Simulation summary

Formula, Symmetry, Theory, Result
GaMnSc2, P4/mmm, PBEsol, unit-cell volume 67.74 Å³; number of atoms in the cell 4; volume per atom 16.94 Å³
Tl2VO4(AsO4), Amm2, r2SCAN+rVV10, cell volume V (24 atoms) 336.7 Å³
FeO6RuSc2, P4/mmm, MACE-MPA-0 (machine-learned potential), unit cell volume (Z = 1) 116.5 Å³; volume per atom 11.65 Å³
Hg2Se3TeZn2, C2, r2SCAN+rVV10, unit cell volume 428.6 Å³; number of formula units Z 2
RbPu2Br6, P-31m, r2SCAN+U, cell volume 373.9 Å³; number of atoms in the cell 9; volume per atom 41.54 Å³
Cu2S4TiZn, I-42m, PBEsol, volume of the unit cell (Z = 2) 293.5 Å³
clinopyroxene CaCoO6Si2, -, r2SCAN+rVV10, volume of the unit cell (Z = 4) 437.6 Å³; volume per atom 10.94 Å³
Bi2MgO8Pb, P2, r2SCAN, volume of the unit cell (Z = 1) 154.3 Å³; volume per atom 12.86 Å³
MoS4Sn, Cm, LDA, unit cell volume (Z = 2) 228.7 Å³
BrI3La2O4Sb2, I4mm, HSE06+D3, unit cell volume (24 atoms) 581.8 Å³
vanadium(IV) oxide (VO2), P4/nmm, r2SCAN+U, volume of the unit cell 63.78 Å³; number of formula units Z 2
HfLi2MgSe4, P2/m, HSE06, unit-cell volume (Z = 1) 162.0 Å³; volume per atom 20.25 Å³